DFT results

1. rhombohedral SrSiF6 (space group R-3m): r2SCAN ΔHf -3.81 eV atom⁻¹
2. monoclinic Cd2HgS3 (space group Cc), point defect Ni_Cd, 4a site (0.5, 0.08, 0.5), most favorable growth conditions for the defect: r2SCAN+rVV10 with HSE06 band edges formation energy ΔEf with the Fermi level at the center of the bandgap 0.54 eV
3. Ba(VO)2(HSeO3)2(SeO3)2 (space group P21/c): r2SCAN+U band gap pressure coefficient -19.3 meV/GPa, calculated hydrostatic deformation potential of the gap (dE_g/dlnV) 0.82 eV, calculated dE_g^dir/d ln V 0.82 eV, volume dependence of the magnetic moment, ∂ln m/∂ln V 0.19, incompressibility K 42.4 GPa
4. La2O2S (space group P63/mmc): HSE06 calculated direct band gap 4.04 eV, calculated band gap including spin-orbit coupling 3.86 eV